Simulation summary

formula & space group & theory & remark & result \\
\hline
Be$_{3}$Ru$_{4}$Co$_{2}$V$_{3}$ & P$\bar{3}$m1, #164 & r2SCAN meta-GGA & - & total magnetic moment 0.00 μB per formula unit \\
MnAg4ZnAl2 & P4/mmm & vdW-DF-cx & another spin order may be lower & total spin moment 3.57 μB/formula unit \\
GaPd$_{8}$Mn$_{2}$ & C2/m, #12 & r2SCAN meta-GGA & not the ground state & magnetic moment 9.51 μB per formula unit \\
CsCl-type RhMn & - & LAK & other calculations of this phase find no net moment & total magnetic moment 4.28 μB per formula unit \\
RhPd9Pt2 & P4/mmm & r2SCAN meta-GGA & - & net magnetic moment 5.35 μB per formula unit \\
Hg$_{2}$AgZr$_{3}$ & Cmmm, #65 & r2SCAN meta-GGA & - & magnetic moment 0.00 μB/formula unit \\
RbCaZrF7 & Cmcm & r2SCAN meta-GGA & - & net moment 0.00 μB/formula unit \\
TiFe & Pm-3m & BEEF-vdW & - & total spin moment 0.00 μB per formula unit \\
AlMoO4(IO3) & P3 & r2SCAN+D4 & - & total spin moment per formula unit 0.00 μB \\
ZnCd$_{3}$O$_{4}$ & Pmn2$_{1}$, #31 & HSEsol & - & total magnetic moment 0.00 μB/formula unit \\
Zn$_{16}$O$_{15}$Se & Cm, #8 & B3LYP & - & total magnetic moment 0.00 μB per formula unit \\
V$_{2}$Zr$_{3}$Ge$_{3}$ & P6$_{3}$/mcm, #193 & GGA-PBE & - & net magnetic moment 0.00 μB per formula unit \\
NiMgBi$_{2}$O$_{6}$ & P2$_{1}$/c, #14 & r2SCAN+U & - & total spin moment per formula unit 0.00 μB \\
Cu$_{24}$AsSe$_{9}$S$_{2}$ & P1, #1 & r2SCAN meta-GGA & - & total magnetic moment 0.00 μB/formula unit \\
Pb$_{2}$ZnCdAs$_{4}$ & I$\bar{4}$, #82 & r2SCAN+rVV10 & - & total spin moment per formula unit 0.00 μB \\
In$_{2}$Ru$_{3}$Sb$_{5}$ & I4/mmm, #139 & r2SCAN+rVV10 & - & total magnetic moment 0.00 μB per formula unit \\